* ML BiOI on a W (110) electrode: r2SCAN+rVV10 with HSE06 band edges (remark: this method failed a lab check: a barrier's change between two contacts, against spectra) p-SBH 2.63 eV
* a-Al$_2$O$_3$ covered by crystalline IrTa: r2SCAN with HSE06 band edges (remark: a learned potential made the glass; doubtful) p-SBH 4.267 eV
* a-Al$_{0.7}$Ta$_{0.3}$O$_{1.31}$N$_{0.33}$/GaN interface: r2SCAN with hybrid band edges (remark: a learned potential made the glass) hole barrier from GaN into Al$_{0.7}$Ta$_{0.3}$O$_{1.31}$N$_{0.33}$ 0.436 eV
* a-HfO$_2$ covered by crystalline CuRh, with 7 interfacial O atoms per nm²: r2SCAN with HSE06 band edges (remark: a learned potential made the glass; doubtful) p-SBH 1.941 eV